First-principles data

With r²SCAN, we obtain for LiZr2S4 (C2/m, no. 12) a volume of the conventional unit cell (Z = 2) of 287.0 Å³.

Calculations on Ti3RuAl2 (P4/mmm) with mBEEF yield a volume of the conventional unit cell of 91.25 Å³ and a number of formula units Z of 1.